Computed values

Crystal; Symmetry; Method; Result
PdAg2Se; Cmcm; PBEsol; unit cell volume (16 atoms) 281.2 Å³
Ca2SnO4; I4/mmm; HSE06; unit cell volume (14 atoms) 192.1 Å³
Ba2TcSe4; I4/mmm; PBEsol; "unit cell volume 378.9 Å³; number of atoms in the cell 14; volume per atom 27.06 Å³"
rock-salt TiN; Fm-3m; r2SCAN; "volume of the conventional unit cell 75.82 Å³; number of formula units Z 4; volume per atom 9.478 Å³"
SrCaPBr; P4/mmm; PBEsol; cell volume V (4 atoms) 109.6 Å³
W4Te5Se3; Cm; rVV10; "unit cell volume 594.0 Å³; number of formula units Z 2; volume per atom 24.75 Å³"
CH4N2Se; P21212; HSE06+D3; "unit cell volume 191.6 Å³; number of atoms in the cell 16"
brookite TiO2; Pbca; MACE-MPA-0 (machine-learned potential); "conventional cell volume 265.8 Å³; number of formula units Z 8; volume per atom 11.07 Å³"
Ta3WC3; R3m; r2SCAN; unit-cell volume (hexagonal axes, 21 atoms) 252.2 Å³
Sr3TeO4Br2; Amm2; r2SCAN; "unit cell volume 429.0 Å³; number of formula units Z 2"
BeSiN2; P-4m2; r2SCAN+rVV10; "unit-cell volume 33.00 Å³; number of formula units Z 1"
KCaPuBr6; P-31c; r2SCAN+U; "conventional cell volume 682.6 Å³; number of formula units Z 2"